At the r2SCAN's bands fitted to HSE06's (with spin-orbit coupling) level, ZrSnSe4 (Imm2) shows a band gap of the bands used, in HSE06 with spin-orbit coupling of 1.23 eV.